First-principles data

Zr3Ag4 [I4/mmm, #139]
functional: DFT (r2SCAN)
plasma energy ħω_p: 3.31 eV
r.m.s. Fermi speed: 4.54 ×10⁵ m/s
bulk resistivity × electron mean free path: 21.3 ×10⁻¹⁶ Ω m²
minimum plasma frequency: 2.28 eV
maximum plasma frequency: 3.72 eV
resistivity scaling figure of merit ρλ for the best axis: 16.9 ×10⁻¹⁶ Ω m²

CaNiGe2Si [I4mm, #107]
functional: DFT (r2SCAN)
plasma energy ħω_p: 5.06 eV
r.m.s. Fermi speed: 7.21 ×10⁵ m/s
bulk resistivity × electron mean free path: 14.9 ×10⁻¹⁶ Ω m²
minimum plasma frequency: 4.48 eV
maximum plasma frequency: 5.32 eV
resistivity scaling figure of merit ρλ for the best axis: 14.0 ×10⁻¹⁶ Ω m²

Ag2Au3F6 [R-3c, #167]
functional: DFT (r2SCAN)
plasma energy ħω_p: 2.49 eV
r.m.s. Fermi speed: 2.97 ×10⁵ m/s
bulk resistivity × electron mean free path: 28.3 ×10⁻¹⁶ Ω m²
minimum plasma frequency: 1.60 eV
maximum plasma frequency: 2.83 eV
resistivity scaling figure of merit ρλ for the best axis: 24.9 ×10⁻¹⁶ Ω m²

Y5Ru2Te2 [Cmce, #64]
functional: r²SCAN+rVV10
plasma energy ħω_p: 2.03 eV
r.m.s. Fermi speed: 3.21 ×10⁵ m/s
bulk resistivity × electron mean free path: 40.6 ×10⁻¹⁶ Ω m²
minimum plasma frequency: 0.90 eV
maximum plasma frequency: 2.49 eV
resistivity scaling figure of merit ρλ for the best axis: 26.0 ×10⁻¹⁶ Ω m²

CoNi7Pt4 [P-1, #2]
functional: DFT (r2SCAN)
plasma energy ħω_p: 5.20 eV
r.m.s. Fermi speed: 3.82 ×10⁵ m/s
bulk resistivity × electron mean free path: 8.87 ×10⁻¹⁶ Ω m²
minimum plasma frequency: 5.04 eV
maximum plasma frequency: 5.40 eV
resistivity scaling figure of merit ρλ for the best axis: 7.92 ×10⁻¹⁶ Ω m²

Zr4CrZn3 [P4/mmm]
functional: DFT (r2SCAN)
plasma energy ħω_p: 2.67 eV
r.m.s. Fermi speed: 3.05 ×10⁵ m/s
bulk resistivity × electron mean free path: 22.7 ×10⁻¹⁶ Ω m²
minimum plasma frequency: 1.63 eV
maximum plasma frequency: 3.06 eV
resistivity scaling figure of merit ρλ for the best axis: 17.4 ×10⁻¹⁶ Ω m²

La3GeSe2 [Immm, #71]
functional: r²SCAN+rVV10
plasma energy ħω_p: 3.38 eV
r.m.s. Fermi speed: 6.18 ×10⁵ m/s
bulk resistivity × electron mean free path: 27.3 ×10⁻¹⁶ Ω m²
minimum plasma frequency: 3.06 eV
maximum plasma frequency: 3.61 eV
resistivity scaling figure of merit ρλ for the best axis: 24.9 ×10⁻¹⁶ Ω m²

Pt2IrTe6 [C2/m, #12]
functional: r²SCAN+rVV10
plasma energy ħω_p: 2.31 eV
r.m.s. Fermi speed: 4.01 ×10⁵ m/s
bulk resistivity × electron mean free path: 42.3 ×10⁻¹⁶ Ω m²
minimum plasma frequency: 1.75 eV
maximum plasma frequency: 2.82 eV
resistivity scaling figure of merit ρλ for the best axis: 29.7 ×10⁻¹⁶ Ω m²

Pr2Co14Al3 [R-3m, #166]
functional: DFT (r2SCAN)
plasma energy ħω_p: 2.85 eV
r.m.s. Fermi speed: 2.07 ×10⁵ m/s
bulk resistivity × electron mean free path: 17.7 ×10⁻¹⁶ Ω m²
minimum plasma frequency: 2.60 eV
maximum plasma frequency: 3.30 eV
resistivity scaling figure of merit ρλ for the best axis: 14.2 ×10⁻¹⁶ Ω m²

Fe2Pt [C2/m, #12]
functional: DFT (r2SCAN)
plasma energy ħω_p: 5.52 eV
r.m.s. Fermi speed: 4.79 ×10⁵ m/s
bulk resistivity × electron mean free path: 11.1 ×10⁻¹⁶ Ω m²
minimum plasma frequency: 5.23 eV
maximum plasma frequency: 5.71 eV
resistivity scaling figure of merit ρλ for the best axis: 9.83 ×10⁻¹⁶ Ω m²

SrNiZn [C2/m]
functional: DFT (r2SCAN)
plasma energy ħω_p: 4.01 eV
r.m.s. Fermi speed: 4.75 ×10⁵ m/s
bulk resistivity × electron mean free path: 15.4 ×10⁻¹⁶ Ω m²
minimum plasma frequency: 2.85 eV
maximum plasma frequency: 4.70 eV
resistivity scaling figure of merit ρλ for the best axis: 12.0 ×10⁻¹⁶ Ω m²

Ca12MgZn6 [Im-3, #204]
functional: DFT (r2SCAN)
plasma energy ħω_p: 2.10 eV
r.m.s. Fermi speed: 2.52 ×10⁵ m/s
bulk resistivity × electron mean free path: 31.1 ×10⁻¹⁶ Ω m²